Computed values

Formula  Symmetry  Method  Remark  Result
PaFe4P12  No. 204  r2SCAN  -  unit cell volume 466.5 Å³; number of atoms in the cell 34
BaRu2Ge2  No. 70  PBEsol  -  cell volume 841.2 Å³; number of atoms in the cell 40; volume per atom 21.03 Å³
LuSbI6  No. 5  r2SCAN+D4  -  unit cell volume 680.6 Å³; number of formula units Z 2
antifluorite magnesium silicide  -  r2SCAN  -  unit cell volume 253.4 Å³; number of formula units Z 4
Cd2Mg3ZnTe6  No. 1  PBEsol  -  cell volume (Z = 1) 391.8 Å³
Zn4S2SeTe  No. 123  PBEsol  -  volume of the conventional unit cell 146.9 Å³; number of atoms in the cell 8
Ba3Sc4O9  No. 166  r2SCAN+rVV10  -  volume of the conventional unit cell (hexagonal axes) 684.5 Å³; number of formula units Z 3
WSTe  P3m1  PBE+rVV10L  -  cell volume V (3 atoms) 65.28 Å³
NdNi2Ge2  No. 139  PET-OMat-S (machine-learned potential)  -  cell volume V (10 atoms) 169.3 Å³
Tb2SnTe  No. 141  HSE06  -  cell volume V (16 atoms) 478.7 Å³
ZrNb2WP4  Pmm2  r2SCAN+SOC  -  volume of the conventional unit cell 129.3 Å³; number of formula units Z 1
Ca2GeN2  No. 135  r2SCAN  -  volume of the unit cell (40 atoms) 624.4 Å³
CsNaMnO3  No. 63  PBE+U  -  unit cell volume 379.9 Å³; number of formula units Z 4
MgRh2CoC  No. 123  HSE06  doubtful  unit cell volume 62.78 Å³; number of atoms in the cell 5
Ca3MgSe4  No. 65  r2SCAN+rVV10  -  unit cell volume 390.4 Å³; number of formula units Z 2
ErSbO4  No. 2  r2SCAN  -  unit cell volume 293.8 Å³; number of atoms in the cell 24
Cu2ZnSnSeTe3  No. 8  PBEsol  -  unit cell volume (16 atoms) 425.0 Å³
CrTiWO6  P42nm  r2SCAN+U  -  volume of the unit cell 190.6 Å³; number of formula units Z 2
Sr2HgWO6  No. 12  r2SCAN  -  unit-cell volume (20 atoms) 283.0 Å³
Ni3Sn-type La3Al  P63/mmc  SevenNet-0 (machine-learned potential)  -  conventional cell volume 246.8 Å³; number of atoms in the cell 8
MnCo3  No. 123  PBEsol  -  volume of the conventional unit cell (Z = 1) 43.98 Å³
Ba2PtH4  No. 187  r2SCAN+rVV10  -  cell volume V 136.5 Å³; number of atoms in the cell 7; volume per atom 19.50 Å³
HfSSe  No. 3  HSE06+D3(BJ)  -  volume of the conventional unit cell 82.69 Å³; number of atoms in the cell 3
TiSi3C4  P-4m2  GFN1-xTB (tight binding)  -  volume of the conventional unit cell (Z = 1) 90.53 Å³
Ta2Mn3Al  No. 123  optB86b-vdW  -  cell volume (Z = 1) 81.55 Å³; volume per atom 13.59 Å³
Rb3CuZrS4  No. 4  r2SCAN  -  cell volume 553.7 Å³; number of atoms in the cell 18
TaNbPo6  No. 38  r2SCAN+rVV10  -  conventional cell volume 471.2 Å³; number of formula units Z 2; volume per atom 29.45 Å³
MnTe2 (manganese ditelluride)  No. 205  SevenNet-l3i5 (machine-learned potential)  -  unit cell volume 299.9 Å³; number of atoms in the cell 12
CaSb2F12  No. 2  r2SCAN+D3(BJ)  -  cell volume 217.8 Å³; number of atoms in the cell 15
NaAgIn2Se3Te  No. 1  r2SCAN  -  conventional cell volume 245.8 Å³; number of formula units Z 1
ordered AlSe0.5S0.5  No. 187  MACE-MPA-0+D3(BJ) (machine-learned potential)  -  volume of the unit cell 191.0 Å³; number of atoms in the cell 8; volume per atom 23.87 Å³
Sr2CaMg6Sb6  No. 162  PBEsol  -  unit cell volume (Z = 1) 436.7 Å³